r²SCAN+rVV10 predicts that O1 Sr3 Zn1 (space group Pm3̄m) has a cell volume of 135.3 Å³ and a number of formula units Z of 1.
GFN1-xTB (tight binding) gives Si3 Sn1 (space group P3m1) a cell volume of 96.44 Å³, a number of atoms in the cell of 4 and a volume per atom of 24.11 Å³.
LDA gives L12 Cu₃Au (space group Pm3̄m) a cell volume (Z = 1) of 49.85 Å³.
PBE+D3(BJ) predicts that CdS (space group P-6m2) has a cell volume of 41.27 Å³ and a number of formula units Z of 1.
r2SCAN predicts that C1 Ru1 (space group Immm) has a cell volume of 85.13 Å³, a number of atoms in the cell of 8 and a volume per atom of 10.64 Å³.
PET-MAD-S 1.6 (machine-learned potential) predicts that In5Cl2Br3 (space group C2/m) has a cell volume (20 atoms) of 687.8 Å³.
PET-OMAD-S (machine-learned potential) predicts that Ir1 K1 Se2 (space group R3̄m) has a cell volume (hexagonal axes, Z = 3) of 266.3 Å³.
revPBE predicts that BaSm2Ti4O12 (space group Pm) has a cell volume (Z = 9) of 2214 Å³.